compound, symmetry, method, theoretical gap's slope with the logarithm of the volume [eV], gap's slope with pressure [meV per GPa], theoretical least direct gap's slope with the logarithm of the volume [eV]
YBr3, "R-3, No. 148", r2SCAN+rVV10, 3.69, -300.1, 2.35